Simulation summary

Within r²SCAN, MgHf2In5 [Pbam] is found to have a principal EFG component Vzz at the Mg site of 1.12 ×10²¹ V/m², an asymmetry parameter of the electric field gradient at Mg of 0.28, a magnitude of CQ(Mg) of 5.39 MHz, a highest zero-field quadrupole resonance frequency of the Mg nuclei of 1.59 MHz, a principal EFG component Vzz at the Hf site of 1.04 ×10²¹ V/m² and an asymmetry parameter of the electric field gradient at Hf of 0.49.

Within r²SCAN, Mg16CaBa2 [#160] is found to have a principal EFG component Vzz at the Ca site of 1.76 ×10²¹ V/m², an asymmetry parameter of the electric field gradient at Ca of 0.00, a magnitude of CQ(Ca) of 1.74 MHz and a highest zero-field quadrupole resonance frequency of the Ca nuclei of 0.373 MHz.

Ga3In2NiY3 [#189] was studied in r²SCAN, where its principal EFG component Vzz at the In site equals -16.4 ×10²¹ V/m², its asymmetry parameter of the electric field gradient at In equals 0.00, its magnitude of CQ(In) equals 306 MHz, its highest zero-field quadrupole resonance frequency of the In nuclei equals 51.0 MHz, its principal EFG component Vzz at the Ga site equals -5.39 ×10²¹ V/m² and its asymmetry parameter of the electric field gradient at Ga equals 0.87.

BiZn2O6P [#62] was studied in r²SCAN, where its principal EFG component Vzz at the Bi site equals -45.4 ×10²¹ V/m², its asymmetry parameter of the electric field gradient at Bi equals 0.24, its magnitude of CQ(Bi) equals 463 MHz, its highest zero-field quadrupole resonance frequency of the Bi nuclei equals 76.8 MHz, its principal EFG component Vzz at the P site equals -0.74 ×10²¹ V/m² and its asymmetry parameter of the electric field gradient at P equals 0.60.